First-principles data

r2SCAN meta-GGA run on Li2EuGeS4 [I-42m], evaluated at temperature T = 600 K finished: lattice heat conductivity = 1.3 W m⁻¹ K⁻¹, isotopically pure κph = 1.3 W m⁻¹ K⁻¹, lattice thermal conductivity of a polycrystal with 100 nm grains = 1.1 W m⁻¹ K⁻¹, thermal diffusivity due to phonons = 0.65 mm²/s, CV/V = 1.95 MJ/(m³ K), anharmonic phonon linewidth as a percentage of phonon frequency (weighted by heat capacity) = 5.7
HSE06 hybrid DFT run on Ba2GaTe4 [P21/m] finished: computed fundamental gap including spin–orbit effects = 0.00 eV
r2SCAN+SOC run on ordered Ga0.6Al0.4P [C2], substitutional Sb impurity at the P site (site 3 of 3), 1-in-15 replacement finished: substitution energy E_sub = 1.13 eV
r2SCAN meta-GGA run on ordered Sn0.25Ge0.75O2 [Immm], (010) surface plane, outermost layer 2 O, subsurface SnGe3O4 finished: vertical relaxation of surface oxygen (negative towards the centre of the slab) = 0.04 angstrom
r2SCAN meta-GGA run on V9O21(PO4) [I-4] finished: P–O nearest-neighbor distance = 1.54 angstrom, V–O nearest-neighbor distance = 1.59 angstrom
GGA-PBEsol run on La2B2O4SeS [Cm] finished: computed smallest direct gap = 2.838 eV
r2SCAN+rVV10 run on Rb3K3MgI8 [R-3m] finished: distance to the convex hull = 31 meV per atom, energy of cohesion = 2.83 eV/atom, volumetric mass density = 3.33 g/cc, formation energy with SOC = -1.565 eV/atom
r2SCAN+DMFT at 600 K with a fixed double counting, paramagnetic run on Co3NiAlSi3 [P21] finished: paramagnetic DMFT band gap = 0.0 eV, ratio of the DMFT effective mass to the band mass = 1.29
r2SCAN+rVV10 run on C24H18CuN8O2 [P-1] finished: B/G = 2.21, vl = 4.01 km s⁻¹, shear wave velocity = 2.13 km s⁻¹, vm = 2.38 km s⁻¹, Debye temperature TD = 336 K, minimum lattice thermal conductivity κ_min = 1.0 W m⁻¹ K⁻¹
SG4 run on CaMgZn2Al [I-4m2] finished: lowest ω_opt(Γ) (< 0 if imaginary) = 107.7 cm-1
r2SCAN+rVV10 run on Pnma Ca3SiO(110) on P63mc ZnO(0001)A finished: W_sep = 2.24 J m⁻², shortest film–substrate distance = 2.22 angstrom, interfacial dipole shift = -0.983 eV
r2SCAN+U run on hausmannite (trimanganese tetraoxide) finished: magnetisation μ0M = 0.00 T, min(E_non-FM) − EFM = -44 meV per magnetic atom; vs measured: saturation magnetisation 0.274 T (body-centred tetragonal, 0 K)